Simulation summary

Calculations on ZrSb$_2$O$_6$F$_2$ (#164) with rVV10 yield a cell volume (11 atoms) of 165.8 Å³.

Calculations on La$_2$ScAlO$_6$ (#148) with WC yield a cell volume (hexagonal axes, 30 atoms) of 358.2 Å³.

Calculations on SrLaScO4 (I4mm) with PBEsol yield a cell volume of 201.2 Å³ and a number of atoms in the cell of 14.

Calculations on Cr$_2$S$_3$ (#167) with LC-ωPBE yield a cell volume (hexagonal axes) of 500.0 Å³ and a number of atoms in the cell of 30.